- Fe4GaSb12 [Im-3]: DFT (r2SCAN) energy above the convex hull 103 meV/atom, cohesive energy (E_coh) 2.99 eV/atom, density of states at the Fermi level 0.25 per eV per atom, bare Sommerfeld coefficient 9.9 mJ/(mol K²), ρ_calc 7.44 g cm⁻³, ΔEf with SOC 0.075 eV/atom
- CaSc2VO6 [P1]: r²SCAN+U S_vib(50 K) 6 J/(mol K), S_vib(100 K) 32 J/(mol K), S_vib(200 K) 105 J/(mol K), S_vib(298 K) 174 J/(mol K), S_vib(600 K) 324 J/(mol K), S_vib(1000 K) 446 J/(mol K)
- Sc2MgAu2 [P4/mbm]: DFT (r2SCAN) energy above the convex hull 0.0 meV/atom, cohesive energy (E_coh) 4.07 eV/atom, density of states at the Fermi level 0.80 per eV per atom, bare Sommerfeld coefficient 9.50 mJ/(mol K²), ρ_calc 8.29 g cm⁻³, ΔEf with SOC -0.783 eV/atom
- ZnSnSbP [I212121]: r²SCAN+rVV10 CV at 50 K 33.6 J/(mol K), CV at 100 K 62.8 J/(mol K), CV at 200 K 86.4 J/(mol K), CV at 298 K 93.2 J/(mol K), CV at 600 K 98.0 J/(mol K), CV at 1000 K 99.2 J/(mol K)